Calculated properties

Within CHGNet 0.3.0 (machine-learned potential), L12 ScAl3 (space group Pm-3m) is found to have a cell volume (4 atoms) of 69.49 Å³ and a volume per atom of 17.37 Å³.

Within r2SCAN, KZrSnF7 (space group #53) is found to have a cell volume of 618.0 Å³ and a number of atoms in the cell of 40.

Rb2CdGe (space group #63) was studied in r2SCAN, where its cell volume (Z = 4) equals 597.9 Å³.

MgZn5O6 (space group Cmmm) was studied in r2SCAN, where its cell volume (Z = 4) equals 592.3 Å³ and its volume per atom equals 12.34 Å³.

Within PBEsol, InGa2AlP3N (space group #6) is found to have a cell volume of 150.0 Å³ and a number of atoms in the cell of 8.

Within PET-OMat-S (machine-learned potential), SrAgAuSnSe4 (space group #5) is found to have a cell volume (16 atoms) of 462.8 Å³.

Ta2VN3 (space group #38) was studied in optB86b-vdW, where its cell volume equals 121.6 Å³ and its number of formula units Z equals 2.

GeSc2Te4 (space group #119) was studied in LDA, where its cell volume equals 377.7 Å³ and its number of formula units Z equals 2.

BeAg2SnSe4 (space group #82) was studied in PBEsol, where its cell volume (Z = 2) equals 381.3 Å³.

tetragonal CaTiO3 (space group #140) was studied in rigid-ion Morse (force field), where its cell volume (Z = 4) equals 225.6 Å³.

B1 SrTe was studied in r2SCAN0, where its cell volume equals 300.1 Å³ and its number of formula units Z equals 4.

Within SevenNet-l3i5 (machine-learned potential), Ni4SnSb (space group #99) is found to have a cell volume (Z = 1) of 87.72 Å³ and a volume per atom of 14.62 Å³.

Within HSE06, Ba2Br5 (space group #72) is found to have a cell volume (Z = 4) of 932.5 Å³.

Within PBEsol, InSbSeTe2 (space group Imm2) is found to have a cell volume of 568.5 Å³ and a number of atoms in the cell of 20.

Within r2SCAN, Ti3InAl2 (space group #123) is found to have a cell volume of 102.0 Å³ and a number of formula units Z of 1.

VAu (space group #129) was studied in MACE-MPA-0 (machine-learned potential), where its cell volume (4 atoms) equals 61.88 Å³ and its volume per atom equals 15.47 Å³.